{"compound": "NiPdCs₄Sb₄", "space_group": "No. 12", "method": "WC", "unit cell volume (Z = 2) [Å³]": 731.8}
{"compound": "NbTaP₂O₁₀", "space_group": "No. 6", "method": "PBE", "volume of the unit cell [Å³]": 190.6, "number of atoms in the cell": 14}
{"compound": "InRhCuHf", "space_group": "No. 216", "method": "HISS", "volume of the conventional unit cell [Å³]": 263.5, "number of atoms in the cell": 16}
{"compound": "RuIr", "space_group": "No. 141", "method": "LAK", "unit cell volume (8 atoms) [Å³]": 114.5}
{"compound": "Cu2V6O15", "space_group": "C2/m", "method": "r2SCAN", "unit cell volume (Z = 2) [Å³]": 529.9, "volume per atom [Å³]": 11.52}
{"compound": "cubic HfCaF₆", "method": "SevenNet-l3i5 (machine-learned potential)", "unit-cell volume (Z = 4) [Å³]": 625.8}
{"compound": "LiMg₇", "space_group": "No. 187", "method": "PBEsol", "conventional cell volume [Å³]": 176.0, "number of atoms in the cell": 8}
{"compound": "In₄NAs₃", "space_group": "No. 156", "method": "MACE-MPA-0 (machine-learned potential)", "conventional cell volume (Z = 1) [Å³]": 207.4, "volume per atom [Å³]": 25.93}
{"compound": "VZr₂N₃", "space_group": "No. 164", "method": "WC", "remark": "doubtful", "volume of the unit cell (6 atoms) [Å³]": 64.89}
{"compound": "Ag2HgGeTe4", "space_group": "I-4", "method": "r2SCAN", "unit cell volume (Z = 2) [Å³]": 517.4}
{"compound": "Ni9PbGe2", "space_group": "P-3m1", "method": "PET-OMat-S (machine-learned potential)", "unit-cell volume (12 atoms) [Å³]": 146.0}
{"compound": "AlSc", "space_group": "No. 221", "method": "PBEsol", "unit cell volume [Å³]": 1017, "number of formula units Z": 27}